Calculated properties

We ran HSE on Al1 Nb1 W1 in #74 and found that its unit-cell volume (Z = 4) is 197.0 Å³ and its volume per atom is 16.42 Å³.